DFT results

crystal, space group, system, functional, result
CdGaSbS, R3m, "Ni on Ga's site, in the growth that favours it most", r²SCAN+rVV10 with HSE06 band edges, formation energy with the Fermi level at midgap 1.59 eV
cobalt monosilicide, "Immm, #71", -, WC, DOS within ~0.2 eV of E_F 0.563 states/eV per atom; ⟨v_F⟩ 2.879 10⁵ m/s
ordered Cs0.25Rb0.75Br2, "Cm, #8", -, r²SCAN, lowest zone-center optical phonon frequency (negative if imaginary) 15.81 cm⁻¹; mean high-frequency relative permittivity 3.473; polarization-averaged long-wavelength refractive index 1.863
Fe5(TeO3)6Cl2, "P1, #1", -, r²SCAN+U+rVV10, elastic constant C11 141 GPa; elastic constant C12 48.8 GPa; elastic constant C13 53.8 GPa; elastic constant C22 109 GPa; elastic constant C23 37.9 GPa; elastic constant C33 129 GPa